Calculated properties

Calculations on Nb$_2$Co$_8$NiGa in P3m1 with PBEsol+DMFT yield a largest lasting moment of a d shell in the paramagnet of 0.653 μB, a largest instantaneous moment of a d shell of 1.743 μB and a mass enhancement of the quasiparticles of 1.633. With PBEsol+DMFT, we obtain for D019 Fe$_3$Ge a largest lasting moment of a d shell in the paramagnet of 1.588 μB and a largest instantaneous moment of a d shell of 2.246 μB.